Simulation summary

Q: What does r2SCAN+rVV10 give for Os2YSi2 (I4/mmm, tetragonal)?
A: The cell volume V (10 atoms) is 165.7 Å³ and the volume per atom is 16.57 Å³.

Task: estimate the GFN1-xTB (tight binding) result for Ga4PAs2Sb (Pm, monoclinic).
Answer: cell volume (8 atoms) 198.5 Å³